Computed values

compound	symmetry	functional	result
Fr3CaMn2F9	P-3m1	r2SCAN+U	volume of the unit cell 262.2 Å³; number of formula units Z 1
NbWAl10	R-3	PBEsol	volume of the unit cell (hexagonal axes, Z = 3) 560.9 Å³
Mg2ZnN2	I4/mmm	r2SCAN	volume of the unit cell 118.7 Å³; number of atoms in the cell 10
Ga8PAs3Sb4	R3m	PET-MAD-S 1.6 (machine-learned potential)	volume of the unit cell (hexagonal axes, 48 atoms) 1223 Å³